Simulation summary

compound; symmetry; method; result
rocksalt HfN; -; SevenNet-0 (machine-learned potential); "volume of the conventional unit cell (Z = 4) 93.41 Å³; volume per atom 11.68 Å³"
InAlNSb; R3m, No. 160; MACE-MPA-0 (machine-learned potential); "volume of the conventional unit cell (hexagonal axes, Z = 3) 264.3 Å³; volume per atom 22.02 Å³"
CsYCoSe3; Cmcm, No. 63; r2SCAN+rVV10; volume of the conventional unit cell (Z = 4) 701.8 Å³
HoMnB4; Pbam, No. 55; r²SCAN; "volume of the conventional unit cell (24 atoms) 229.2 Å³; volume per atom 9.550 Å³"
Cs2KMn(CN)6; P21/c; r²SCAN; volume of the conventional unit cell (Z = 2) 707.5 Å³
ZrNbS3Te; P3m1, No. 156; rVV10; "volume of the conventional unit cell 141.7 Å³; number of formula units Z 1; volume per atom 23.62 Å³"
Al6MoWCo4; I4/mmm, No. 139; r²SCAN; "volume of the conventional unit cell 303.1 Å³; number of formula units Z 2; volume per atom 12.63 Å³"
Li2Mn2GeO5; Cm; r²SCAN; volume of the conventional unit cell (60 atoms) 695.4 Å³
Li2HgGeS3Se; Cc; HSE06; volume of the conventional unit cell (Z = 4) 718.3 Å³
C40 NbSi2; P6222, No. 180; r²SCAN; "volume of the conventional unit cell (Z = 3) 131.0 Å³; volume per atom 14.56 Å³"
SrCaIrAuIn4; P1, No. 1; PET-MAD-S 1.6 (machine-learned potential); "volume of the conventional unit cell 381.9 Å³; number of atoms in the cell 16"
Fe5Pt; Cmmm, No. 65; HSE06; "volume of the conventional unit cell 157.2 Å³; number of atoms in the cell 12; volume per atom 13.10 Å³"
CuZnHgBTe4; I-4, No. 82; PBEsol; volume of the conventional unit cell (16 atoms) 408.8 Å³
BaSc2SnO6; P4/mmm, No. 123; MS-PBEl; volume of the conventional unit cell (10 atoms) 141.3 Å³
Y11VB18O3; P3m1, No. 156; r²SCAN; "volume of the conventional unit cell 395.0 Å³; number of formula units Z 1; volume per atom 11.97 Å³"
CoCu2; P-62m; PET-OMat-S (machine-learned potential); volume of the conventional unit cell (Z = 3) 104.7 Å³
SrAl2HfO6; P4/mmm, No. 123; r²SCAN; "volume of the conventional unit cell 99.58 Å³; number of atoms in the cell 10"
LaSiI; P-3m1, No. 164; r2SCAN+rVV10; volume of the conventional unit cell (6 atoms) 182.9 Å³
Sb2S2Se; R-3m, No. 166; HSE06+D3; "volume of the conventional unit cell (hexagonal axes) 380.1 Å³; number of formula units Z 3"
InGa3PAs3; R3m; CHGNet 0.3.0 (machine-learned potential); "volume of the conventional unit cell (hexagonal axes) 579.0 Å³; number of atoms in the cell 24"
gamma-TiCu; P4/nmm; PET-MAD-S 1.6 (machine-learned potential); "volume of the conventional unit cell 56.55 Å³; number of formula units Z 2"
CuGa2SiO6; P-6m2; r2SCAN+D3(BJ); "volume of the conventional unit cell (Z = 1) 103.9 Å³; volume per atom 10.39 Å³"
TiNb6Ge; Amm2, No. 38; r²SCAN; "volume of the conventional unit cell 280.3 Å³; number of formula units Z 2"
CoCu3In4; P3m1, No. 156; PBEsol; "volume of the conventional unit cell 141.9 Å³; number of formula units Z 1; volume per atom 17.74 Å³"